Computed values

AcAg2BSe2S2 (C2) by vdW-DF2 => alloy formation enthalpy from the I222 parent compounds AcAg2BS4 and AcAg2BSe4 2.388 meV/atom